Simulation summary

Crystal	Space group	lab value	Theory	Result
YBiO2S	P21/m	-	r²SCAN	convex hull distance ΔE_hull 50 meV/atom; E_coh per atom 5.26 eV atom⁻¹; ρ_calc 6.54 g/cc; formation energy per atom including spin-orbit coupling -2.168 eV atom⁻¹
MgTe	P63/mmc	MgTe (phase not stated): cohesive energy = 2.86 eV per atom (heats of formation), formation enthalpy = -50 kcal/mol (298 K); MgTe (wurtzite, P63mc): density = 3.85 g/cm³	r2SCAN+rVV10	convex hull distance ΔE_hull 27 meV/atom; E_coh per atom 3.16 eV atom⁻¹; ρ_calc 4.85 g/cc; formation energy per atom including spin-orbit coupling -0.993 eV atom⁻¹
KCuS	Pnma	-	r2SCAN+rVV10	convex hull distance ΔE_hull 24 meV/atom; E_coh per atom 3.54 eV atom⁻¹; ρ_calc 2.61 g/cc
Fr3PuF7	Cm	-	r²SCAN	convex hull distance ΔE_hull 0.0 meV/atom; ρ_calc 6.39 g/cc; formation energy per atom including spin-orbit coupling -3.393 eV atom⁻¹
BiAuBr6	P-1	-	r2SCAN+rVV10	convex hull distance ΔE_hull 0.0 meV/atom; E_coh per atom 2.41 eV atom⁻¹; ρ_calc 5.92 g/cc; formation energy per atom including spin-orbit coupling -0.459 eV atom⁻¹
K3Bi3MnSe8	R-3m	-	r2SCAN+rVV10	convex hull distance ΔE_hull 72 meV/atom; E_coh per atom 3.17 eV atom⁻¹; ρ_calc 5.20 g/cc; formation energy per atom including spin-orbit coupling -0.748 eV atom⁻¹
MnVO4	Cmcm	-	r2SCAN+U	convex hull distance ΔE_hull 19 meV/atom; ρ_calc 3.92 g/cc
Ba6As2NBr3	C2/m	-	r2SCAN+rVV10	convex hull distance ΔE_hull 32 meV/atom; E_coh per atom 4.12 eV atom⁻¹; ρ_calc 4.86 g/cc